Calculated properties

Formula; Space group; Method; Highest principal long-wave refractive index; Energy of the single oscillator that stands for its dispersion [eV]
Sb2TeSe2; R3m, rhombohedral; r2SCAN+rVV10 with the gap of HSE06, with independent particles; 5.43; 1.7